compound, symmetry, case, theory, remark, result
Cu₂GeTe₃, Imm2, -, r²SCAN+rVV10, -, absorption of a small sphere in water (400 to 700 nm) 10 μm²/μm³; absorption of a small sphere in water (700 to 1350 nm) 6.6 μm²/μm³
CsAtBr₄, C2/c, -, r²SCAN+rVV10, -, electron mass (normal to the bc plane) 1.4 m_e; electron mass (along b) 2.5 m_e; electron mass (along c) 4.7 m_e
PtRh₅Zr₂, Pbam, -, r2SCAN, -, interband ε2 (3 eV) 25; interband ε2 (5 eV) 10
PaBa₂K₃O₆, C2/m, -, r²SCAN + SOC, -, valence spin splitting 0.00 meV; valence spin splitting coefficient α 0.00 eV Å; conduction spin splitting 0.00 meV; conduction spin splitting coefficient α 0.00 eV Å
AgCsF₃, I4/mcm, -, r2SCAN, "may be too low, without LO-TO splitting", highest phonon frequency 435 cm-1
Al₂Rh₄MgY, P4/mmm, -, r2SCAN, -, wavelength (dip in reflectance) 460 nm; reflectance (dip in reflectance) 41 %
La5YSn3, P63/mcm, 119Sn Mössbauer spectrum, r2SCAN, -, isomer shift against CaSnO3 or SnO2 (Sn) 1.85 mm/s; quadrupole splitting (Sn) 0.30 mm/s; field gradient Vzz (Sn) -3.58 ×10²¹ V/m²; field gradient's asymmetry (Sn) 0.15
ZrPuCa₂N₄, P2/m, -, r2SCAN, -, energy above hull 8 meV/atom; cohesive energy 5.63 eV/atom; density 6.92 g/cm³; formation energy with spin-orbit coupling -1.618 eV/atom
AgAl3As2Te2, P-4m2, electrons, r²SCAN + SOC, "The undoped crystal's own electrons and holes change the coefficient by 10 μV/K or more up to 10¹⁸ per cm³ at 900 K, and the second set's often at heavier doping and lower temperature too. Those values hang on the gap, and on giving electrons and holes the same relaxation time. r2SCAN usually makes a gap too narrow. HSE06 gives these bands a gap of 1.46 eV", highest power factor over relaxation time (300 K) 9.4 ×10¹⁰ W/(m K² s); highest power factor over relaxation time (600 K) 34 ×10¹⁰ W/(m K² s); highest power factor over relaxation time (900 K) 66 ×10¹⁰ W/(m K² s)
Zn₄Pt₃Rh, P4/mmm, +4.5% shear strain between [100] and [001], HSE06, -, density of states within about 0.2 eV of the Fermi level 0.136 states/eV per atom; energy relative to the unstrained cell 9.824 meV/atom; shear stress 4.898 GPa
Lu₂S₂Se, Immm, -, PET-MAD-S 1.6 (machine-learned potential), -, volume 25 Å³/atom
Mn₂SrAsP, I4mm, -, r2SCAN, -, vibrational free energy (50 K) 31 meV/atom; vibrational free energy (100 K) 27 meV/atom; vibrational free energy (200 K) 7 meV/atom; vibrational free energy (298 K) -23 meV/atom; vibrational free energy (600 K) -158 meV/atom; vibrational free energy (1000 K) -397 meV/atom
Nb₂O₅, P2₁2₁2₁, -, r2SCAN, signs depend on the cell's orientation, piezoelectric stress coefficient (e14) 0.79 C/m²; piezoelectric stress coefficient (e25) 0.94 C/m²; piezoelectric stress coefficient (e36) 0.71 C/m²
Pt₃NiTa₆, Amm2, -, r2SCAN, without LO-TO splitting, highest zone-center phonon 182 cm-1
Mn₄V₃Ti, Pmmm, -, r2SCAN, -, log moment slope with log volume 2.84; hydrostatic bulk modulus 66.7 GPa
MgSrCs₂F₆, P4/mmm, -, r2SCAN, -, electron effective mass 0.46 m_e
In₄Zn₃AgLa₂, P4̄m2, -, r2SCAN, -, interband ε2 (3 eV) 14; interband ε2 (5 eV) 6.2
Pt₃Rh₃B₂, Cmcm, -, r2SCAN, -, field gradient Vzz (B) -0.59 ×10²¹ V/m²; quadrupole coupling size (B) 0.578 MHz; highest NQR line (B) 0.289 MHz
Mo₂FeTlO₈, P3̄m1, -, r²SCAN+U shifted to the HSE06 gap, -, refractive index at 589 nm (across c) 2.09; refractive index at 589 nm (along c) 2.10
TiHf₃CN₃, Amm2, -, MACE-MPA-0 (machine-learned potential), -, lowest optical phonon at the zone centre (negative if imaginary) 88.26 cm⁻¹
AuAgRhLa₂, P2₁/m, -, r2SCAN, -, colour CIELAB (L*) 75; colour CIELAB (a*) 1; colour CIELAB (b*) -1; colour CIELAB (C*) 1
BiSc₄Se₂, Cmcm, -, r2SCAN, -, mean Bader basin volume (Sc) 14.2 Å³; mean Bader basin volume (Bi) 42.4 Å³; mean Bader basin volume (Se) 29.9 Å³
AlAu₆Sr, P4/mmm, -, r2SCAN, -, unscreened plasma energy of free electrons 5.41 eV; least unscreened plasma energy over polarisations 5.30 eV; plasmonic quality −ε1/ε2 at 633 nm 1.4; sunlight absorbed by an opaque piece 27 %; daylight through a 10 nm film 41 %; width of hyperbolic range 0.00 eV
IrFeO₄, I4₁md, -, Boltzmann equation in r²SCAN+U, without scattering by electrons or spins, ratio of the best direction's lattice thermal conductivity to the worst's at 300 K by the Boltzmann equation in r2SCAN+U 1.07; lattice thermal conductivity in its worst direction at 300 K by the Boltzmann equation in r2SCAN+U 17.60 W/(m K); mean lattice thermal conductivity in r2SCAN+U at 300 K 18.5 W/(m K)
Pb₂H₂O₂ClBr, P3m1, -, HSE06, -, median energy of the optical transitions 7.192 eV
Ga2Al2AsSb3, R3m, -, PET-OMat-S (machine-learned potential), without LO-TO splitting, highest zone-center phonon 347 cm-1
AuCuLu₂, Fm3̄m, -, PET-OMat-S (machine-learned potential), -, lowest optical phonon at the zone centre (negative if imaginary) 64.05 cm⁻¹
ZnCuTi₆, P4/mmm, -, r2SCAN, -, field gradient Vzz (Cu) -0.46 ×10²¹ V/m²; field gradient's asymmetry (Cu) 0.44; quadrupole coupling size (Cu) 2.44 MHz; highest NQR line (Cu) 1.26 MHz; field gradient Vzz (Zn) 0.11 ×10²¹ V/m²; field gradient's asymmetry (Zn) 0.26
SnAt₂, -, "two-dimensional crystal, two layers, parallel, At over At", HSE06, -, ionization potential 5.6 eV
C₁₃H₁₀BrF₃N₂O₂, P1̄, -, r²SCAN+rVV10, -, distance to the next valence band 0.28 eV
PbMgGeO₄, Pmc2₁, -, r2SCAN, -, density 6.792 g/cm³; mean distance to the nearest neighbour 2.059 Å; lattice constant a 3.216 Å; lattice constant b 9.997 Å; lattice constant c 5.599 Å; mean distance from the Mg site to its 7 nearest neighbours 2.320 Å
Ca2Ni3Ge2, C2/m, -, r2SCAN, -, volume 18 Å³/atom